Formula, Symmetry, Functional, Stiffness matrix element C46 [GPa]
CaLaMgNbO6, Cm, r²SCAN, -0.6